PBEsol against the same mixture relaxed again gives YHf2N3 in P-3m1, #164 (compare: mixture) an E(compound) − E(competing-phase mixture) in PBEsol of 8 meV atom⁻¹.